crystal; symmetry; theory; magnesium phonon band centre [cm⁻¹]; vanadium phonon band centre [cm⁻¹]; oxygen phonon band centre [cm⁻¹]
MgVO2; Fd-3m; r²SCAN+U; 342; 268; 442